First-principles data

When ε-ZnO2H2 (001) on top of antifluorite sodium telluride (110) is calculated with r2SCAN+rVV10, the ideal work of separation is 0.84 J/m², the d_min (film–substrate) is 2.20 Å and the interface dipole barrier is 1.34 eV.
When rhombohedral La4Ti3O12 (01-12) on top of titanium dioxide (101) (P4_2/mnm) is calculated with r2SCAN+rVV10, the ideal work of separation is 1.79 J/m², the d_min (film–substrate) is 1.82 Å and the interface dipole barrier is -2.71 eV.
We ran r2SCAN+rVV10 on hexagonal AuSn (10-11) on top of trigonal Ni2In3 (01-11) and found that its ideal work of separation is 2.37 J/m², its d_min (film–substrate) is 2.61 Å and its contact potential is 0.34 eV.
We ran r2SCAN+rVV10 on hexagonal Hf5Al3N (10-10) on top of bcc molybdenum (110) and found that its ideal work of separation is 4.75 J/m², its d_min (film–substrate) is 2.49 Å and its contact potential is -0.0640 eV.
We ran r2SCAN+rVV10 on orthorhombic Hf3AlN (010) on top of tetragonal titanium diantimonide (101) and found that its ideal work of separation is 3.31 J/m², its d_min (film–substrate) is 2.90 Å and its contact potential is -0.0653 eV.
We ran r2SCAN+rVV10 on bcc molybdenum (100) on top of hexagonal gallium nitride (10-10) (remark: this method failed a lab check: work of separation) and found that its ideal work of separation is 2.98 J/m².
When hexagonal cadmium sulfide (11-20) on top of cubic boron arsenide (110) is calculated with r2SCAN+rVV10, the ideal work of separation is 0.66 J/m², the d_min (film–substrate) is 1.87 Å and the interface dipole barrier is -0.36 eV.
When Fm-3m SrSe(100) on I4/mmm Sr2TiO4(001) is calculated with r2SCAN+rVV10, the ideal work of separation is 0.457 J/m², the d_min (film–substrate) is 2.45 Å and the interface dipole barrier is 0.843 eV.